DFT results

- C8H8K2O8Zn in C2/c: r²SCAN+rVV10 shifted to the HSE06 gap absorption threshold for vertical transitions at α = 1 μm⁻¹ 6.85 eV, calculated absorption onset energy minus bandgap 0.31 eV, absorption threshold for vertical transitions at α = 10 μm⁻¹ 7.29 eV, α_direct at λ = 589 nm 0.00 per μm, ideal solar cell efficiency η (thickness L = 0.5 μm, direct absorption) 0.0 %
- Cr1 Hf1 P1, (001) film, thickness ≈ 8 Å: PBEsol a 3.578 Å, length of lattice vector b 6.301 Å, average nearest-neighbor distance 2.454 Å, out-of-plane distance between the outermost atoms 6.089 Å
- orthorhombic Al3 Fe4 Ga1 in Pmmm, #47: r2SCAN bulk modulus B0 141 GPa
- Mn3Pb in Pm-3m: PBEsol (remark: not the ground state) lowest optical phonon frequency at Γ (imaginary shown as negative) 129.0 1/cm
- trigonal Ge1 S2 Se4 Sn2 in P3m1, #156: rVV10 elastic constant C44 8.34 GPa, Poisson's ratio from the Hill-averaged bulk and shear moduli 0.301
- C16H8F4N2 in C2/c: r²SCAN+rVV10 effective hole mass parallel to b 5.7 m_e, hole mass 23° off the ab-plane normal 35 m_e
- zircon-type NbBO4: HSE06 calculated direct band gap 4.32 eV
- hcp Er (0001) on a cubic ScN (100) substrate: r²SCAN+rVV10 (remark: this method failed a lab check: work of separation) ideal work of separation 1.98 J m⁻²
- orthorhombic Al2 O5 Sr2 in Ima2, #46, substitutional nitrogen impurity at the oxygen site, 8c site (0.14, 0.05, 0.49), most favorable growth conditions for this defect: r²SCAN with HSE06 band edges formation energy with the Fermi level at midgap 1.59 eV
- Ba6PtTi5O18 in P3m1, at 300 K: r2SCAN intragranular κ_lat along the a axis (grain size 100 nm) 2.1 W m⁻¹ K⁻¹, intragrain lattice thermal conductivity along b for a grain size of 100 nm 2.1 W m⁻¹ K⁻¹, intragranular κ_lat along the c axis (grain size 100 nm) 1.7 W m⁻¹ K⁻¹
- LiCa7Ge3H3 in Pnma, Ge vacancy, site 4c at 0.39 0.25 0.42: HSE06 (remark: further charges may be stable) (3+/2+) level relative to the valence band maximum 0.04 eV, (3+/2+) level's depth below the conduction band minimum 1.20 eV, (2+/1+) level relative to the valence band maximum 1.19 eV, (2+/1+) level's depth below the conduction band minimum 0.05 eV, (1+/0) level relative to the valence band maximum 1.23 eV, (1+/0) level's depth below the conduction band minimum 0.01 eV
- trigonal Br6 Fe1 Ir1 in P-31c, #163: r²SCAN+U+rVV10 E_above_hull 0.0 meV/atom, theoretical density 5.68 g/cm3, SOC-corrected formation energy -0.523 eV per atom
- rhombohedral Al3 Cu1 Ga1 In1 O8 in R3m, #160: TASK calculated VBM–CBM gap 0.50 eV
- HoAl3 in Pm-3m: r2SCAN Ho-site Vzz 0.00 ×10²¹ V/m², Al-site Vzz 2.11 ×10²¹ V/m², asymmetry parameter η of the Al EFG tensor 0.00, Al quadrupolar coupling magnitude 7.47 MHz, highest zero-field quadrupole resonance frequency of the Al nuclei 2.24 MHz
- orthorhombic K2 Pd3 S4 in Fddd, #70, for T = 300 K: r2SCAN median mean free path of heat carriers 5.5 nm, median group velocity vg of the heat carriers 1.6 km/s, κ-weighted median phonon relaxation time 3.5 ps
- rhombohedral Ag1 Al3 Mg2 in R-3m, #166: r2SCAN reflectivity (450 nm) 77 %, reflectivity (550 nm) 77 %, reflectivity (633 nm) 75 %, reflectivity (650 nm) 76 %
- P63/mmc BaAgSb(0001) on P63/mmc MoTe2(0001): r²SCAN+rVV10 with HSE06 band edges valence band offset Ev(BaAgSb) − Ev(MoTe2) 1.19 eV, conduction band offset Ec(BaAgSb) − Ec(MoTe2) 0.341 eV
- amorphous Ge22Sb13S44Se21: r²SCAN+rVV10 (remark: a learned potential made the glass) ⟨Z*⟩ of Ge 2.61 e, ⟨Z*⟩ of S -1.50 e, ⟨Z*⟩ of Sb 2.55 e, ⟨Z*⟩ of Se -1.18 e
- tetragonal Ag1 F2 O2 Sr2 in I4/mmm, #139: r2SCAN mean Bader effective charge QB of Ag 0.82 e, mean Bader effective charge QB of Sr 1.66 e, mean Bader effective charge QB of O -1.21 e, mean Bader effective charge QB of F -0.87 e
- tetragonal La1 Si4 Sr1 in I-4m2, #119: r2SCAN shear elastic modulus 47.7 GPa, Young's modulus E 117 GPa, ν 0.22, theoretical density 4.19 g/cm3, bulk modulus (K) 68.7 GPa, universal elastic anisotropy index 0.21
- monoclinic Mn1 Se4 Ti1 in C2/m, #12: r²SCAN+rVV10 logarithmic derivative of the magnetic moment with respect to volume 0.05, bulk modulus (K) 27.7 GPa
- Cu8Al in I4/mmm: r2SCAN maximum ρλ over the transport axes 7.92 ×10⁻¹⁶ Ω m²
- ErCl3 in C2/m, electrons: r²SCAN + spin-orbit coupling (PF/τ)_max (300 K) 15 ×10¹⁰ W/(m K² s), (PF/τ)_max (600 K) 32 ×10¹⁰ W/(m K² s), (PF/τ)_max (900 K) 41 ×10¹⁰ W/(m K² s)
- hexagonal Ca1 Pd1 Te1 in P6_3/mmc, #194: HSE06 + spin-orbit coupling 300 K thermoelectric power (TEP) without doping -34 uV/K, 600 K thermoelectric power (TEP) without doping 2 uV/K, 900 K thermoelectric power (TEP) without doping 58 uV/K
- orthorhombic Ge2 La5 Sn2 in Cmce, #64: r2SCAN minimum Ge–Ge interatomic distance 2.77 Å, dNN(La–Ge) 3.28 Å, dNN(La–Sn) 3.30 Å
- tetragonal Hf1 Nb1 Si2 Y2 in P-4m2, #115, lattice fixed to that of Y2TaNbSi2: PBEsol phonon-induced electrical resistivity parallel to the basal plane at 300 K 60.83 μΩ-cm, c-axis ρe-ph at 300 K 103.4 μΩ-cm, electron-phonon coupling strength λ 0.455, electron mean free path at 300 K 2.843 nm
- orthorhombic K2 Mg1 Te2 in Ibam, #72: r2SCAN bulk modulus B0 18 GPa
- tetragonal Fe8 Zn1 in I4/mmm, #139, (210) slab: r2SCAN surface energy 2.35 J m⁻²
- YMnF6 in Fm-3m: PET-OMat-S (machine-learned potential) lowest optical phonon frequency at Γ (imaginary shown as negative) -603.4 1/cm
- orthorhombic H4 N6 in Pcca, #54: r²SCAN+rVV10 N 2p electron count per atom (filled states) 3.4, occupied N 2p band center relative to the valence band maximum -3.72 eV, H 1s electron count per atom (filled states) 0.5, occupied H 1s band center relative to the valence band maximum -6.42 eV
- AlB2-type ErSi2, (10-10) slab, terminated by Si over Er: r2SCAN Δz of surface Si (positive away from the slab center) -0.15 Å
- monoclinic K2 Mn1 Se6 U2 in C2/m, #12: r²SCAN+rVV10 atomic volume 30.2 Å^3/atom